With r2SCAN+SOC, we obtain for BaSr4Te5 (I4/mmm) a undoped carriers of each sign (900 K) of 1.3e+15 per cm³.

Calculations on tetragonal NbTiZrN3 (I4mm) with r2SCAN yield a density of states within about 0.4 eV of the Fermi level of 0.423 states/eV per atom.